DFT results

1. CrNiPtV (Pmmm, #47): r²SCAN energy above hull (E_hull) 52 meV/atom, cohesion energy 4.95 eV atom⁻¹, DOS at EF 0.74 per eV per atom, γ_band 6.96 mJ/(mol K²), density 11.36 g/cm³, DFT+SOC formation energy -0.328 eV atom⁻¹